Computed values

crystal	space group	system	expt.	method	remark	result
NaLiSr4BiAsTe2	No. 59	-	-	r2SCAN+rVV10	-	bulk modulus B0 35 GPa
cerium(III) vanadium(III) oxide	No. 14	-	-	r2SCAN+U and PBEsol+U	-	static dielectric constant κ 24.4
Zr2Ti2C3	No. 12	-	-	r2SCAN	-	Re(ε) at 633 nm 7.4; imaginary permittivity ε″ at 633 nm 14
AgZn3InS5	P1	N on S's site, site 1a at 0.86 0.13 0.4	-	DD-RSH-CAM	-	(+/-) level relative to the valence band maximum 0.66 eV; (+/-) level's depth below the conduction band minimum 2.37 eV
amorphous Se-Ge-P (36 at.% Ge and 11 at.% P, balance Se)	-	-	-	r2SCAN with HSE06's shift	a learned potential made the glass; this method failed a lab check: Tauc gap, between like materials	calculated Tauc gap 1.201 eV
KBePO4	Pna21	-	-	r2SCAN	-	vibrational free energy at 50 K 94 meV atom⁻¹; vibrational free energy at 100 K 93 meV atom⁻¹; vibrational free energy at 200 K 84 meV atom⁻¹; vibrational free energy at 298 K 70 meV atom⁻¹; vibrational free energy at 600 K -4 meV atom⁻¹; vibrational free energy at 1000 K -153 meV atom⁻¹
FeInNpO6	No. 102	-	-	r2SCAN+U shifted to the HSE06 gap	-	refractive index in the long-wavelength limit 2.28; electronic part of the relative permittivity (εel) 5.21; n at 589 nm 2.40; optical anisotropy Δn in the long-wavelength limit 0.112; birefringence at 589 nm 0.118; Vd 14
CsAuP	Cmce	-	-	r2SCAN+rVV10	-	cesium electric field gradient (Vzz) -5.16 ×10²¹ V/m²; quadrupole asymmetry parameter for cesium 0.91; magnitude of CQ(Cs) 0.428 MHz; highest pure quadrupole resonance frequency of cesium 0.084 MHz; phosphorus electric field gradient (Vzz) 7.18 ×10²¹ V/m²; quadrupole asymmetry parameter for phosphorus 0.56
Cu2HgSiS4	Pmn21	neutral S vacancy, site 2a at 0 0.71 0.66, S-rich	-	r2SCAN	-	formation energy without structural relaxation 3.52 eV; variation of the total magnetic moment 0.0 μ_B
Sc6SeS5	C2/m	-	-	r2SCAN	-	formation energy per atom -2.09 eV/atom
PHF2	No. 19	-	-	r2SCAN+rVV10	-	electron effective mass mn* (density of states) 2.4 m0; 300 K effective density of conduction-band states NC 9.4e+19 per cm³; energy offset of the second conduction band from the first 0.00 eV; effective hole mass 1.3 m0; hole density-of-states effective mass 4.1 m0; valence band effective density of states Nv at room temperature 2.1e+20 per cm³
amorphous zinc germanium indium oxide (Ge/(Zn+Ge+In) = 0.3, In/(Zn+Ge+In) = 0.06)	-	-	-	r2SCAN+rVV10	a learned potential made the glass	Cahill-Pohl lower limit to the thermal conductivity at room temperature 0.95 W/m-K; high-temperature minimum thermal conductivity (Cahill model) 1.1 W/m-K; longitudinal speed of sound 5.03 km/s; transverse sound velocity 2.50 km/s
La2Co2Sn2C	No. 12	-	-	r2SCAN	-	modulus of rigidity 39.0 GPa; modulus of elasticity in tension 102 GPa; Poisson ratio 0.30; D_calc 7.39 g/cm³; inverse volume compressibility 83.0 GPa; universal elastic anisotropy index 0.44
Hf2CoSn2	No. 12	119Sn Mössbauer parameters	-	r2SCAN	-	mean isomer shift δ with respect to CaSnO3 or SnO2 1.63 mm/s
Hf5In3B	No. 193	-	-	r2SCAN	-	magnitude of CQ(B) 0.604 MHz; highest pure quadrupole resonance frequency of boron 0.302 MHz
ordered Sn0.5Ge8.5As	No. 160	-	-	r2SCAN+rVV10	-	formation energy per atom 0.00 eV/atom
TlCl3	Fddd	-	TlCl3 (C2/m): density 4.7 g/cm³ (298 K), cohesive energy 2.23 eV per atom (heats of formation)	r2SCAN	-	D_calc 4.33 g/cm³; decomposition energy (negative if stable) -91 meV atom⁻¹; cohesive energy of the solid 2.37 eV/atom
Cu8Ge2As	Immm	-	-	r2SCAN	-	absorptive part of the interband relative permittivity at 3 eV 18; absorptive part of the interband relative permittivity at 5 eV 6.8
Sr2MnRh3Sb4	No. 115	-	-	r2SCAN	-	magnitude of CQ(Mn) 11.1 MHz; highest pure quadrupole resonance frequency of manganese 3.34 MHz
Ta3TeBr7	No. 8	-	-	HSE06	-	calculated smallest direct gap 1.46 eV; calculated band gap in the presence of spin-orbit coupling 1.45 eV; calculated min. direct gap (incl. SOC) 1.45 eV
IrAuSn2	No. 164	-	-	r2SCAN	-	ρ × λ (worst axis) 23.3 ×10⁻¹⁶ Ω m²
RbBe2F5	No. 5	holes	-	r2SCAN+SOC	The holes are so heavy that they may hop rather than move in bands, which the calculation assumes	600 K Seebeck coefficient when doped to 1e+18 carriers per cubic centimeter 880 uV/K; 600 K Seebeck coefficient when doped to 1e+19 carriers per cubic centimeter 681 uV/K; 600 K Seebeck coefficient when doped to 1e+20 carriers per cubic centimeter 483 uV/K; 600 K Seebeck coefficient when doped to 1e+21 carriers per cubic centimeter 285 uV/K
YZr2	No. 63	-	-	r2SCAN	-	optical reflectivity R at 450 nm 58 %; optical reflectivity R at 550 nm 59 %; optical reflectivity R at 633 nm 60 %; optical reflectivity R at 650 nm 60 %
TlCrTeO6	No. 163	-	-	r2SCAN	-	Te 5s orbital occupancy per atom 0.7; centre of gravity of the occupied Te 5s states with respect to the top of the valence band -10.45 eV; Te 5p orbital occupancy per atom 1.3; centre of gravity of the occupied Te 5p states with respect to the top of the valence band -6.42 eV; O 2p orbital occupancy per atom 5.0; centre of gravity of the occupied O 2p states with respect to the top of the valence band -3.73 eV